First-principles data

Ba$_2$S$_7$Si$_2$Zn (No. 15) was studied in r2SCAN+rVV10, where its rms displacement u$_{rms}$ of Si along [100] at T = 298 K equals 0.097 Å, its b-axis RMS displacement of Si at 298 K equals 0.095 Å, its u$_{rms}$ of Si along c at 298 K equals 0.092 Å, its rms displacement u$_{rms}$ of S along [100] at T = 298 K equals 0.115 Å, its b-axis RMS displacement of S at 298 K equals 0.105 Å and its u$_{rms}$ of S along c at 298 K equals 0.110 Å.